First-principles data

Calculations on A15 Mo3Si (Pm-3n) with DFT (PBEsol) yield a D(E) averaged from about 0.4 eV below to about 0.4 eV above EF of 0.483 states/eV per atom. With DFT (PBEsol), we obtain for TiCo6Ge6 (P6/mmm) a D(E) averaged from about 0.4 eV below to about 0.4 eV above EF of 0.785 states/eV per atom, a GH of 112.2 GPa, a polycrystalline Young's modulus (Hill) of 282.2 GPa, an elastic stiffness c11 of 327.0 GPa, an elastic stiffness c12 of 98.68 GPa and an elastic stiffness c13 of 121.2 GPa. Calculations on ZrTiWTe6 (P312) with DFT-LDA yield a D(E) averaged from about 0.4 eV below to about 0.4 eV above EF of 0.591 states/eV per atom. Calculations on MgVGaO4 (Imma) with LDA+U yield a D(E) averaged from about 0.4 eV below to about 0.4 eV above EF of 0.239 states/eV per atom, a spin polarization near EF of 100 % and a largest local magnetic moment (spin contribution) of 1.842 Bohr magnetons. With HSE12s, we obtain for Y8CTe3S3 (R-3m) a D(E) averaged from about 0.4 eV below to about 0.4 eV above EF of 0.383 states/eV per atom. With HSE06 hybrid DFT, we obtain for La2Zn2GeSn (Amm2) a D(E) averaged from about 0.4 eV below to about 0.4 eV above EF of 0.527 states/eV per atom. Calculations on a Hg_{Zn} center (next to 4 Ta and 8 Zn) in TaCuZn2 (P4mm) (1-in-16 replacement) with HSE12 yield a D(E) averaged from about 0.4 eV below to about 0.4 eV above EF of 0.298 states/eV per atom. With r2SCAN meta-GGA, we obtain for Sc4ZnAuAg6 (I4mm) a D(E) averaged from about 0.4 eV below to about 0.4 eV above EF of 0.315 states/eV per atom. Calculations on LaCoGa2Bi (P4/mmm) with DFT (PBEsol) yield a D(E) averaged from about 0.4 eV below to about 0.4 eV above EF of 0.683 states/eV per atom, a GH of 31.44 GPa, a polycrystalline Young's modulus (Hill) of 82.86 GPa, an elastic stiffness c11 of 157.8 GPa, an elastic stiffness c12 of 56.55 GPa and an elastic stiffness c13 of 33.63 GPa. With rev-vdW-DF2, we obtain for a Cu_{Pt} center (next to 1 Ge, 6 Pt and 3 Si) in ordered Pt2Ge0.2Si0.8 (C2/m) (10% Cu-doped) a D(E) averaged from about 0.4 eV below to about 0.4 eV above EF of 0.299 states/eV per atom. With MS1, we obtain for Sc8AsP5Te2 (Immm) a D(E) averaged from about 0.4 eV below to about 0.4 eV above EF of 0.262 states/eV per atom. With r2SCAN meta-GGA, we obtain for Fe8GaP4 (I4/m) a D(E) averaged from about 0.4 eV below to about 0.4 eV above EF of 0.669 states/eV per atom, a spin polarization near EF of -15.51 % and a largest local magnetic moment (spin contribution) of 2.541 Bohr magnetons. Calculations on Na substituting for Ta in CuAl2-type Ta2Ni (I4/mcm) (1 in 16) with HSE06 hybrid DFT yield a D(E) averaged from about 0.4 eV below to about 0.4 eV above EF of 0.663 states/eV per atom. With mBEEF, we obtain for Nb substituting for Zr (site 2 of 2) in HfZr4N5 (I4/mmm) (25% Nb) (remark: doubtful: the average over energy may be far from the value at the Fermi level itself, and can even change the other way) a D(E) averaged from about 0.4 eV below to about 0.4 eV above EF of 0.320 states/eV per atom. With r2SCAN meta-GGA, we obtain for a neutral V_{Ni} center (site 1 of 5) in TaNi14Ga (P4/mmm) (periodic cell with 32 atoms) a D(E) averaged from about 0.4 eV below to about 0.4 eV above EF of 0.899 states/eV per atom, a spin polarization near EF of -64.16 %, a total magnetic moment per cell of 12.5 Bohr magnetons and a largest local magnetic moment (spin contribution) of 0.987 Bohr magnetons. Calculations on a Ti_{Nb} center in NbV2 (Fd-3m) (1-in-8 replacement) with MS-B86bl yield a D(E) averaged from about 0.4 eV below to about 0.4 eV above EF of 1.347 states/eV per atom. Calculations on SnSb (tin antimonide) (Pmna) with optB88-vdW yield a D(E) averaged from about 0.4 eV below to about 0.4 eV above EF of 0.504 states/eV per atom. Calculations on Hf5Sn4 (P63/mcm) with DFT-LDA yield a D(E) averaged from about 0.4 eV below to about 0.4 eV above EF of 0.545 states/eV per atom. With HSE06 hybrid DFT, we obtain for ZrNb2MoN4 (P3m1) a D(E) averaged from about 0.4 eV below to about 0.4 eV above EF of 0.283 states/eV per atom. Calculations on TaVPd10 (C2/m) with DFT (PBEsol) yield a D(E) averaged from about 0.4 eV below to about 0.4 eV above EF of 0.785 states/eV per atom, a spin polarization near EF of 17.95 %, a GH of 85.00 GPa, a polycrystalline Young's modulus (Hill) of 225.0 GPa, a largest local magnetic moment (spin contribution) of 0.959 Bohr magnetons and a Poisson's ratio (Voigt–Reuss–Hill average) of 0.324. Calculations on Ta substituting for Nb in Nb6MoRu (Pm-3) (1 in 24) with DFT-LDA yield a D(E) averaged from about 0.4 eV below to about 0.4 eV above EF of 1.007 states/eV per atom. Calculations on an Au_{Cu} center (site 2 of 3) in TiCu3Zn4 (P4/mmm) (1-in-12 replacement) with BEEF-vdW yield a D(E) averaged from about 0.4 eV below to about 0.4 eV above EF of 0.501 states/eV per atom. With HSE06 hybrid DFT, we obtain for a Cu_{Ag} center in BeAg2SnTe4 (I-42m) (1-in-8 replacement) (remark: doubtful: the average over energy may be far from the value at the Fermi level itself, and can even change the other way) a D(E) averaged from about 0.4 eV below to about 0.4 eV above EF of 0.065 states/eV per atom. Calculations on a Pb_{Ga} center (next to 6 Ga and 6 Ta) in Ta3MoGa2C2 (P3m1) (1-in-8 replacement) with DFT (PBEsol) yield a D(E) averaged from about 0.4 eV below to about 0.4 eV above EF of 0.428 states/eV per atom. With SG4, we obtain for rock-salt titanium carbide (Fm-3m) a D(E) averaged from about 0.4 eV below to about 0.4 eV above EF of 0.154 states/eV per atom. Calculations on a neutral V_{C} center (next to 2 Mo, 3 Ti and 1 W) in WTi3Mo2C6 (C2/m) (periodic cell with 36 atoms) with r2SCAN meta-GGA yield a D(E) averaged from about 0.4 eV below to about 0.4 eV above EF of 0.339 states/eV per atom. Calculations on β-Mn-type Mo3Al2C with DFT-LDA yield a D(E) averaged from about 0.4 eV below to about 0.4 eV above EF of 0.679 states/eV per atom. Calculations on a Co_{Pd} center (12-fold site) in Pd5HgAs (P4/mmm) (1-in-20 replacement) with DFT (PBEsol) yield a D(E) averaged from about 0.4 eV below to about 0.4 eV above EF of 0.501 states/eV per atom, a spin polarization near EF of -25.50 %, a total magnetic moment per cell of 2.041 Bohr magnetons and a largest local magnetic moment (spin contribution) of 1.919 Bohr magnetons. Calculations on a neutral V_{As} center (next to 1 As and 3 Pt) in Pt3AuAs8 (R-3) (periodic cell with 24 atoms) with DFT-LDA yield a D(E) averaged from about 0.4 eV below to about 0.4 eV above EF of 0.313 states/eV per atom. With WC, we obtain for Cs2PdCuCl6 (I4/mmm) a D(E) averaged from about 0.4 eV below to about 0.4 eV above EF of 0.341 states/eV per atom. With r2SCAN+SOC, we obtain for CaYIrRh3 (R3m) a D(E) averaged from about 0.4 eV below to about 0.4 eV above EF of 0.767 states/eV per atom and a CaYIr4–CaYRh4 mixing energy (F-43m endmembers as reference) of -5.577 meV atom⁻¹. With DFT-LDA, we obtain for Ba2Ag3Al4Sn (C222) a D(E) averaged from about 0.4 eV below to about 0.4 eV above EF of 0.548 states/eV per atom.